Calculated properties

formula & symmetry & method & theoretical insulating-spin bandgap [eV] \\
\hline
RbLiCmO$_3$ & Cmcm & DFT-r2SCAN & 4.11 \\
Cs$_2$TlF$_6$ & Fm$\bar{3}$m & DFT-r2SCAN & 5.27 \\
Ce$_7$O$_{12}$ & R$\bar{3}$ & r2SCAN+U & 3.00 \\